Simulation summary

r2SCAN+U+rVV10 gives Sr2CrO3Br (No. 129) (temp. 600 K) a 50% quantile of the κL-weighted phonon frequency distribution of 59 cm⁻¹ and a 90% quantile of the κL-weighted phonon frequency distribution of 305 cm⁻¹.

r2SCAN gives the ScCu2Ga/O-terminated diamond(111) interface a specific interface energy γi of -5.21 J m⁻².

HSE06 gives Ca6Ge2NF (No. 225) an ε∞ of 12.0, a refractive index of 3.47, a birefringence δ of 0.000, a normal-incidence reflectivity from ε∞ of 0.305 and an αe of 40.8 Å³ per formula unit.

PBEsol gives Sc2ZrO (P63/mmc) a DOS within ~0.2 eV of EF of 0.770 states/eV per atom, a VRH shear modulus G of 59.19 GPa, a Hill Young's modulus EH of 149.9 GPa, an elastic stiffness constant C11 of 207.7 GPa, an elastic stiffness constant C12 of 65.10 GPa and an elastic stiffness constant C13 of 52.35 GPa.

r2SCAN+rVV10 predicts that vanadium(IV) selenide (VSe2) (No. 12) has an Im ε_inter at ħω = 3 eV of 7.9 and an Im ε_inter at ħω = 5 eV of 7.5.

r2SCAN + spin-orbit coupling predicts that p-type carriers in AgAlTeS (No. 24) has a 900 K Seebeck coefficient when doped to 1e+18 carriers per cubic centimeter of 730 uV/K, a 900 K Seebeck coefficient when doped to 1e+19 carriers per cubic centimeter of 532 uV/K, a 900 K Seebeck coefficient when doped to 1e+20 carriers per cubic centimeter of 340 uV/K and a 900 K Seebeck coefficient when doped to 1e+21 carriers per cubic centimeter of 170 uV/K.

PBEsol+DMFT predicts that strontium iron niobate (Sr2FeNbO6) (No. 12) (remark: not the ground state) has a largest screened d-shell local moment in the paramagnetic phase of 4.666 Bohr magnetons and a max. d-shell μ_inst of 4.698 Bohr magnetons.

HSE06 predicts that a (0001)-oriented BiB2O4F surface (No. 145) (outermost layer F, subsurface O, from the bulk band edges) has a surface electron affinity (EA) of 1.93 eV.

r2SCAN predicts that a substitutional manganese impurity at the copper site (site 2 of 2) in permingeatite (Cu3SbSe4) (substitution level 1/12) has a unit-cell parameter a of 5.698 angstrom, a cell parameter along the c axis of 11.34 angstrom, an average distance from the dopant site to its 4 nearest neighbors of 2.520 angstrom and a change in cell volume per atom of 1.697 %.

r2SCAN predicts that Sr2Au2Ga3 (C2/m) has a hyperbolic bandwidth of 0.00 eV and a mean imaginary part of the interband dielectric function from 800 to 2500 nm of 35.

HSE06 gives Zn3Si4O10(OH)2 (P-1) a calculated direct band gap of 5.83 eV and a calculated energy gap including spin-orbit interaction of 5.82 eV.

r2SCAN gives Sc3FeSi3 (No. 62) a DOS(EF) of 0.40 per eV per atom.

r2SCAN gives Gd7YO12 (No. 24) (temp. 300 K) a heat-carrier mean free path (median) of 150 nm, a median group velocity of heat-carrying phonons of 2.7 km s⁻¹ and a median τ of heat-carrying phonons of 48 ps.

WC predicts that α′-Ag3In (under uniaxial strain of +0.5% in the [111] direction) has a DOS within ~0.2 eV of EF of 0.298 states/eV per atom and an avg. Fermi velocity vF of 12.21 10⁵ m/s.

HSE06 gives NiMnSe2 (No. 115) a calculated energy gap for one spin direction of 2.67 eV.

r2SCANh gives inverse spinel diiron nickel tetraoxide (No. 74) a net magnetization of 0.29 μ_B/atom. When NiFe2O4 (spinel, Fd-3m) is measured, the saturation moment per atom is 0.329 μB (low temperature).

r2SCAN predicts that YMgIn2 (No. 121) has a net magnetization of 0.00 μ_B/atom.

r2SCAN+rVV10 gives Na2PoO2(OH)4 (No. 15) a ΔEf of -1.21 eV per atom.

r2SCAN predicts that Ac3Al4Sn2 (C2/m) has a DOS(EF) of 0.32 per eV per atom.

r2SCAN+rVV10 predicts that Ba3SnP4 (No. 62) has a main component Vzz of the EFG tensor at Sn of 10.6 ×10²¹ V/m² and an electric field gradient asymmetry η at the tin nucleus of 0.79.

LDA predicts that RuPtPdSi3 (No. 99) has a ΔEf of -0.40 eV per atom.

r2SCAN predicts that PdTiF6 (No. 148) has a Δa/a (%) per 1% ΔV/V of 0.52 and a percent change in lattice parameter c per 1% change in volume of -0.04.

r2SCAN gives the 237Np Mössbauer spectrum of K3Pa2NpN6 (C2/m) a chemical isomer shift of neptunium with respect to NpAl2 of -26 mm/s.

r2SCAN+SOC gives MgAg2SnSSe3 (No. 8) a ΔEf of -0.60 eV per atom.